{"compound": "Ag2PuCl6", "space_group": "P42/mnm", "method": "r2SCAN+U", "mean Bader basin volume (Ag) [Å³]": 19.2, "mean Bader basin volume (Pu) [Å³]": 18.4, "mean Bader basin volume (Cl) [Å³]": 30.8}
{"compound": "KCeTiO4", "space_group": "P4/nmm", "method": "r2SCAN+U shifted to the HSE06 gap", "computed onset above band gap [eV]": 0.56, "onset of direct absorption at 10 per μm [eV]": 5.66, "direct absorption at 589 nm [per μm]": 0.0062, "efficiency of an ideal solar cell 0.5 μm thick by direct absorption [%]": 8.4}
{"compound": "Cd2FeNpO6", "space_group": "P-1", "method": "r2SCAN+U", "energy above hull [meV/atom]": 97, "density [g/cm³]": 7.89}
{"compound": "Er3B5O12", "space_group": "Pmna", "method": "r2SCAN", "mean electron effective mass [m_e]": 1.60}
{"compound": "Cs2CdS2", "space_group": "Ibam", "method": "MACE-MPA-0 (machine-learned potential)", "volume [Å³/atom]": 36}
{"compound": "SnVO4", "space_group": "I41md", "method": "r2SCAN+U and HSE06", "remark": "signs depend on the cell's orientation", "piezoelectric stress coefficient (e15) [C/m²]": 2.40, "piezoelectric stress coefficient (e31) [C/m²]": -0.02, "piezoelectric stress coefficient (e33) [C/m²]": -1.13}
{"compound": "In(NH3)(NH2)F2", "space_group": "P21/c", "method": "r2SCAN+rVV10", "elastic constant (C46) [GPa]": 3.6}
{"compound": "BaSi2P2", "space_group": "P42mc", "system": "electrons", "method": "r2SCAN + SOC", "remark": "The undoped crystal's own electrons and holes change the coefficient by 10 μV/K or more up to 10¹⁸ per cm³ at 900 K, and the second set's often at heavier doping and lower temperature too. Those values hang on the gap, and on giving electrons and holes the same relaxation time. r2SCAN usually makes a gap too narrow. HSE06 gives these bands a gap of 1.33 eV", "Seebeck coefficient at 600 K (doping 1e+18 per cm³) [μV/K]": -649, "Seebeck coefficient at 600 K (doping 1e+19 per cm³) [μV/K]": -451, "Seebeck coefficient at 600 K (doping 1e+20 per cm³) [μV/K]": -258, "Seebeck coefficient at 600 K (doping 1e+21 per cm³) [μV/K]": -88}
{"compound": "V3AuN", "space_group": "Cmmm", "method": "r2SCAN", "states at Fermi level with spin-orbit coupling [per eV per atom]": 0.72}
{"compound": "R-3c LaAlO3(0001) on P63/mmc WS2(0001)", "method": "r2SCAN+rVV10", "work of separation [J/m²]": 0.36, "shortest distance across [Å]": 2.93, "interface dipole [eV]": -0.11}
{"compound": "R-3m RbSmS2(0001) with a P-3m1 Sb2Te(0001) overlayer", "method": "r2SCAN+rVV10 with HSE06 band edges", "remark": "this method failed a lab check: a barrier's change between two metals on one substrate; 4f levels left out", "electron barrier [eV]": 2.82, "hole barrier [eV]": 0.27}
{"compound": "TlBiF6", "space_group": "R-3m", "method": "r2SCAN", "lowest optical phonon at the zone centre (negative if imaginary) [cm⁻¹]": -49.32, "mean electronic relative permittivity": 2.809}
{"compound": "Cs5NaCl6", "space_group": "C2/m", "method": "r2SCAN+rVV10", "electron density of states mass [m_e]": 0.44, "effective density of conduction states at 300 K [per cm³]": 7.4e+18, "distance to the next conduction band [eV]": 1.03, "hole mass [m_e]": 6.1, "hole density of states mass [m_e]": 17, "effective density of valence states at 300 K [per cm³]": 1.7e+21}
{"compound": "La3NS3", "space_group": "Pnma", "system": "(001) surface, ending in half a plane of S over S, from the bulk band edges", "method": "HSE06", "surface ionization energy [eV]": 6.0}
{"compound": "SrAsO3", "space_group": "P1", "system": "at 300 K", "method": "r2SCAN", "lattice thermal conductivity within one 100 nm grain (a) [W/(m K)]": 0.91, "lattice thermal conductivity within one 100 nm grain (b) [W/(m K)]": 0.90, "lattice thermal conductivity within one 100 nm grain (c) [W/(m K)]": 1.3}
{"compound": "TlOBr", "space_group": "Pmmn", "method": "r2SCAN+D3(BJ)", "bulk modulus [GPa]": 31}